r²SCAN+rVV10 with HSE06 band edges predicts that a vacant antimony site in hexagonal antiperovskite Ba3SbN (space group P6_3/mmc) (in the growth regime where the defect forms most readily) (remark: further charges may be stable) has a formation energy ΔE_f with the Fermi level at the center of the bandgap of 0.05 eV.
r²SCAN with HSE06 band edges predicts that oxygen-site chlorine in CaCrO4 (space group I4_1/amd) (in the growth regime where the defect forms most readily) has a formation energy ΔE_f with the Fermi level at the center of the bandgap of 1.61 eV.
r²SCAN with HSE06 band edges gives a vacant lithium site in K2LiAlP2 (space group Ibam) (in the growth regime where the defect forms most readily) (remark: further charges may be stable) a formation energy ΔE_f with the Fermi level at the center of the bandgap of 0.31 eV.
r²SCAN with HSE06 band edges predicts that a vacant magnesium site in Ag2MgSiSe3S (space group Cm) (in the growth regime where the defect forms most readily) (remark: further charges may be stable) has a formation energy ΔE_f with the Fermi level at the center of the bandgap of 0.44 eV.
r²SCAN+rVV10 with HSE06 band edges predicts that a sulfur-on-arsenic antisite defect in InAsS3 (space group Pnma) (in the growth regime where the defect forms most readily) has a formation energy ΔE_f with the Fermi level at the center of the bandgap of 0.90 eV.
r²SCAN with HSE06 band edges predicts that hydrogen in an interstitial position in tetragonal Cu2CdGeSe4 (in the growth regime where the defect forms most readily) has a formation energy ΔE_f with the Fermi level at the center of the bandgap of 1.51 eV.
r²SCAN with HSE06 band edges gives hydrogen in an interstitial position in Cu2CdGeSeS3 (space group Cm) (in the growth regime where the defect forms most readily) a formation energy ΔE_f with the Fermi level at the center of the bandgap of 1.57 eV.
r²SCAN with HSE06 band edges predicts that calcium-site lithium in CaAl2O4 (space group P2_1/c) (site 4e, (x, y, z) = (0.47, 0.24, 0.15), μ limit with the lowest defect E_form) has a formation energy ΔE_f with the Fermi level at the center of the bandgap of 1.01 eV.
r²SCAN with HSE06 band edges predicts that a vacant oxygen site in Lu3AlO6 (space group Cmc2_1) (8b lattice site, (x, y, z) = (0.16, 0.02, 0.27), growth limit where this defect forms most easily) (remark: further charges may be stable) has a formation energy ΔE_f with the Fermi level at the center of the bandgap of -0.23 eV.
r²SCAN with HSE06 band edges gives Ag vacancy in AgMg2InS4 (space group I-42m) (in the growth that favours it most) (remark: further charges may be stable) a formation energy ΔE_f with the Fermi level at the center of the bandgap of 0.75 eV.
r²SCAN+rVV10 with HSE06 band edges predicts that arsenic-site nitrogen in BaAs2 (space group Pc) (Wyckoff 2a (0.9, 0.35, 0.71), at the chemical potential limit that most favors the defect) has a formation energy ΔE_f with the Fermi level at the center of the bandgap of 1.97 eV.
r²SCAN with HSE06 band edges gives tin-site antimony in chalcopyrite BeSnP2 (in the growth regime where the defect forms most readily) a formation energy ΔE_f with the Fermi level at the center of the bandgap of 1.17 eV.
r²SCAN with HSE06 band edges predicts that a vacant fluorine site in Cs2BeF4 (space group P2_1/c) (site 4e, (x, y, z) = (0.03, 0.66, 0.42), μ limit with the lowest defect E_form) has a formation energy ΔE_f with the Fermi level at the center of the bandgap of -1.51 eV.
r²SCAN+rVV10 with HSE06 band edges gives mercury-site lithium in ordered Hg0.25Zn0.75Se (space group Pmn2_1) (in the growth regime where the defect forms most readily) a formation energy ΔE_f with the Fermi level at the center of the bandgap of 0.02 eV.
r²SCAN with HSE06 band edges gives gallium-site silicon in Mg2GaPN4 (space group Pmn2_1) (in the growth regime where the defect forms most readily) a formation energy ΔE_f with the Fermi level at the center of the bandgap of 0.70 eV.
r²SCAN with HSE06 band edges gives beryllium-site lithium in Zn2BeO3 (space group Imm2) (in the growth regime where the defect forms most readily) (remark: further charges may be stable) a formation energy ΔE_f with the Fermi level at the center of the bandgap of 0.23 eV.
r²SCAN with HSE06 band edges gives Li on Mg's site in MgMoO4·H2O (space group P-1) (in the growth that favours it most) a formation energy ΔE_f with the Fermi level at the center of the bandgap of 0.86 eV.
r²SCAN with HSE06 band edges gives interstitial N in YWN3 (space group C2/c) (in the growth that favours it most) (remark: further charges may be stable) a formation energy ΔE_f with the Fermi level at the center of the bandgap of 3.61 eV.
r²SCAN with HSE06 band edges gives C on N's site in Ge3N4 (space group P31c) (site 2a at 0 0 0.3, in equilibrium with the phases into which the crystal would decompose) a formation energy ΔE_f with the Fermi level at the center of the bandgap of 2.17 eV.
r²SCAN with HSE06 band edges predicts that Si on Ga's site in AgGaS2 (space group Pna21) (in the growth that favours it most) has a formation energy ΔE_f with the Fermi level at the center of the bandgap of 0.40 eV.
r²SCAN with HSE06 band edges predicts that strontium-site barium in Sr2Sn (space group Pnma) (4c site (0.02, 0.25, 0.18), most favorable growth conditions for this defect) has a formation energy ΔE_f with the Fermi level at the center of the bandgap of 0.10 eV.
r²SCAN with HSE06 band edges gives Ge on As's site in KCu4AsS4 (space group P21) (in the growth that favours it most) (remark: further charges may be stable) a formation energy ΔE_f with the Fermi level at the center of the bandgap of 0.46 eV.
r²SCAN+rVV10 with HSE06 band edges gives silicon-site arsenic in SiSe2 (space group P2_1/c) (site 4e, (x, y, z) = (0.34, 0.15, 0.72), μ limit with the lowest defect E_form) a formation energy ΔE_f with the Fermi level at the center of the bandgap of 0.61 eV.
r²SCAN with HSE06 band edges gives oxygen-site sulfur in MgSeO3 (space group Pnma) (Wyckoff 8d, x = 0.18, y = 0.08, z = 0.36, optimal growth conditions for forming this defect) (remark: further charges may be stable) a formation energy ΔE_f with the Fermi level at the center of the bandgap of 4.73 eV.